Calculated properties

Compound, Symmetry, Theory, Remark, Result
Cu2H2OS, Pm, DFT (PBE), doubtful, cell volume 69.93 Å³; number of formula units Z 1; volume per atom 11.66 Å³
ordered GeS₀.₅Te₀.₅, "P4/mmm, No. 123", DFT (PBE), -, unit-cell volume 95.24 Å³; number of atoms in the cell 4
TiZr₂N₃, "P-3m1, No. 164", MACE-MPA-0 (machine-learned potential), -, cell volume V (6 atoms) 68.18 Å³
Al₂InGaO₆, "R3, No. 146", rVV10, -, volume of the conventional unit cell (hexagonal axes) 302.9 Å³; number of formula units Z 3; volume per atom 10.10 Å³
SrZn2P2, P-3m1, r2SCAN meta-GGA, -, volume of the unit cell 102.1 Å³; number of formula units Z 1
Li₄SrSb₂, "R-3m, No. 166", r2SCAN+rVV10, -, conventional cell volume (hexagonal axes) 482.6 Å³; number of atoms in the cell 21; volume per atom 22.98 Å³
SiGe, "Pmm2, No. 25", Tersoff (force field), -, unit cell volume 170.2 Å³; number of formula units Z 4; volume per atom 21.28 Å³
Sc₂Zn₁₆Sn, "R3m, No. 160", r2SCAN meta-GGA, -, unit cell volume (hexagonal axes) 882.9 Å³; number of formula units Z 3; volume per atom 15.49 Å³
Rh₃PtGa₂, "P2/m, No. 10", HSE06 hybrid DFT, -, unit-cell volume (Z = 1) 83.15 Å³
La₃InS₆, "R-3, No. 148", r2SCAN+rVV10, -, volume of the unit cell (hexagonal axes) 1672 Å³; number of formula units Z 6
Zn2TaN3, Cmc21, r2SCAN+rVV10, -, unit cell volume 300.2 Å³; number of atoms in the cell 24
KNaCu₂Se₂, "P-3m1, No. 164", LC-ωPBE, -, unit cell volume 131.2 Å³; number of atoms in the cell 6